Computed values

With PBEsol, we obtain for ZrCr2SiC4 (No. 156) a cell volume per atom of 11.3 Å³ per atom. Calculations on a Hf(0001)/Dy(0001) junction with r2SCAN+rVV10 yield a work of separation per unit area of 2.97 J m⁻², a shortest film–substrate distance of 3.04 Å and a CPD of 1.26 eV. Calculations on Sr2Pt2Al (No. 43) with r2SCAN yield a N(EF) with SOC of 0.46 per eV per atom. With r2SCAN shifted to the HSE06 gap + SOC, we obtain for NaTlAg2Te2 (P-3m1) a calculated absorption onset energy minus bandgap of 0.03 eV, a direct absorption onset at α = 10 μm⁻¹ of 2.14 eV, an α_dir(589 nm) of 9.1 per μm and a maximum theoretical PV efficiency for a 0.5-micrometer-thick absorber (direct absorption only) of 25.0 %.